orthorhombic Pd$_8$AgBi$_2$ (Immm, no. 71) was studied in r²SCAN, where its ρλ product along the least favorable axis equals 18.2 ×10⁻¹⁶ Ω m².
rhombohedral Pd$_3$PtCu$_3$ (R-3, no. 148) was studied in r²SCAN, where its ρλ product along the least favorable axis equals 15.8 ×10⁻¹⁶ Ω m².
Within r2SCAN+rVV10, hexagonal BaPdAs (P6$_3$/mmc, no. 194) is found to have a ρλ product along the least favorable axis of 111 ×10⁻¹⁶ Ω m².
ZrCuSiP (P4/nmm) was studied in r²SCAN, where its ρλ product along the least favorable axis equals 56.7 ×10⁻¹⁶ Ω m².
Within r²SCAN, triclinic Co$_3$Al$_2$Si$_3$ (P-1, no. 2) is found to have a ρλ product along the least favorable axis of 40.1 ×10⁻¹⁶ Ω m² and a current spin polarization of 73 %.
Within r²SCAN, orthorhombic LaAgZn$_2$Al (Imm2, no. 44) is found to have a ρλ product along the least favorable axis of 13.3 ×10⁻¹⁶ Ω m².
Within r²SCAN, SrNi2Cu4 (I4/mmm) is found to have a ρλ product along the least favorable axis of 21.0 ×10⁻¹⁶ Ω m².
Within r²SCAN, tetragonal Mg$_9$In$_2$Ga (P4/mmm, no. 123) is found to have a ρλ product along the least favorable axis of 10.9 ×10⁻¹⁶ Ω m².
tetragonal Ba$_2$IrN (P4/mmm, no. 123) was studied in r2SCAN+rVV10, where its ρλ product along the least favorable axis equals 30.8 ×10⁻¹⁶ Ω m².
HfCrAl5 (P4/mmm) was studied in r²SCAN, where its ρλ product along the least favorable axis equals 14.3 ×10⁻¹⁶ Ω m² and its current spin polarization equals -14 %.
orthorhombic Ba$_3$Zn$_3$Ge$_2$ (Cmcm, no. 63) was studied in r²SCAN, where its ρλ product along the least favorable axis equals 79.4 ×10⁻¹⁶ Ω m².
Within r²SCAN, tetragonal Fe$_3$Ga (I4/mmm, no. 139) is found to have a ρλ product along the least favorable axis of 9.58 ×10⁻¹⁶ Ω m² and a current spin polarization of 74 %.
MgV2Rh3 (P4/mmm) was studied in r²SCAN, where its ρλ product along the least favorable axis equals 15.7 ×10⁻¹⁶ Ω m².
Within r²SCAN, tetragonal Ca$_2$ZnIn$_8$ (P4/mmm, no. 123) is found to have a ρλ product along the least favorable axis of 14.5 ×10⁻¹⁶ Ω m².
Within r²SCAN, orthorhombic Sr$_2$Pd$_5$Cu$_5$ (Pmmm, no. 47) is found to have a ρλ product along the least favorable axis of 27.3 ×10⁻¹⁶ Ω m².
Within r²SCAN, tetragonal ScTiAl$_2$ (P4/mmm, no. 123) is found to have a ρλ product along the least favorable axis of 33.9 ×10⁻¹⁶ Ω m².
monoclinic Ca$_3$Co$_4$Ga$_2$ (C2/m, no. 12) was studied in r²SCAN, where its ρλ product along the least favorable axis equals 79.2 ×10⁻¹⁶ Ω m² and its current spin polarization equals 84 %.
Within r2SCAN+rVV10, monoclinic NiPdTe$_4$ (P2/m, no. 10) is found to have a ρλ product along the least favorable axis of 17.3 ×10⁻¹⁶ Ω m².
Within r²SCAN, Pd6SnTe (P4/mmm) is found to have a ρλ product along the least favorable axis of 20.5 ×10⁻¹⁶ Ω m².
Within r²SCAN, orthorhombic La$_2$Pt$_2$Ga (Cmmm, no. 65) is found to have a ρλ product along the least favorable axis of 18.7 ×10⁻¹⁶ Ω m².
Within r²SCAN, monoclinic Ba$_3$Pd$_4$Al$_7$ (C2/m, no. 12) is found to have a ρλ product along the least favorable axis of 43.7 ×10⁻¹⁶ Ω m².
hexagonal Hf$_3$Fe$_2$In$_3$ (P-62m, no. 189) was studied in r²SCAN, where its ρλ product along the least favorable axis equals 40.1 ×10⁻¹⁶ Ω m² and its current spin polarization equals 50 %.
Within r²SCAN, monoclinic Pd$_2$ZnAl$_8$ (C2/m, no. 12) is found to have a ρλ product along the least favorable axis of 22.6 ×10⁻¹⁶ Ω m².
monoclinic Sc$_6$As$_3$P$_2$Te (C2/m, no. 12) was studied in r²SCAN, where its ρλ product along the least favorable axis equals 42.2 ×10⁻¹⁶ Ω m².